{"compound": "palladium thallium fluoride PdTl2F6", "space_group": "P-3m1", "method": "r2SCAN meta-GGA", "unit cell volume (9 atoms) [Å³]": 141.6}
{"compound": "WSe3", "space_group": "P-421m", "method": "GFN1-xTB (tight binding)", "remark": "doubtful: it relaxed to a cell whose proportions differ from the given one's by over 8%", "cell volume V (Z = 4) [Å³]": 526.9, "volume per atom [Å³]": 32.93}
{"compound": "HgB2C8N8", "space_group": "P-3m1", "method": "r²SCAN+rVV10", "unit-cell volume [Å³]": 309.9, "number of formula units Z": 1}
{"compound": "Ge3C8F6", "space_group": "R3", "method": "r²SCAN+rVV10", "unit cell volume (hexagonal axes, 51 atoms) [Å³]": 767.6, "volume per atom [Å³]": 15.05}
{"compound": "yttrium indium gallium oxide YInGa2O6", "space_group": "R3", "method": "MACE-MPA-0 (machine-learned potential)", "unit cell volume (hexagonal axes) [Å³]": 360.0, "number of formula units Z": 3}
{"compound": "α-As", "method": "DFT (PBE)", "unit cell volume (hexagonal axes) [Å³]": 135.6, "number of atoms in the cell": 6}
{"compound": "RuCuAg intermetallic", "space_group": "I4mm", "method": "PET-OMAD-S (machine-learned potential)", "volume of the unit cell [Å³]": 82.74, "number of atoms in the cell": 6, "volume per atom [Å³]": 13.79}
{"compound": "gallium aluminum oxide GaAlO3", "space_group": "R3m", "method": "SevenNet-0+D3(BJ) (machine-learned potential)", "remark": "doubtful: it relaxed to a cell whose proportions differ from the given one's by over 8%", "unit cell volume (hexagonal axes, Z = 3) [Å³]": 147.0}
{"compound": "neodymium tungsten nitride NdWN3", "space_group": "Pna21", "method": "HSEsol", "volume of the unit cell [Å³]": 245.4, "number of formula units Z": 4}
{"compound": "hafnium molybdenum oxide HfMo2O5", "space_group": "C2/c", "method": "r²SCAN+rVV10", "unit cell volume [Å³]": 1800, "number of formula units Z": 20}
{"compound": "cubic InP", "space_group": "F-43m", "method": "SCAN", "volume of the unit cell [Å³]": 203.5, "number of formula units Z": 4}
{"compound": "lanthanum gold oxide LaAuO", "space_group": "P4/nmm", "method": "r²SCAN+D4", "unit-cell volume [Å³]": 122.6, "number of atoms in the cell": 6}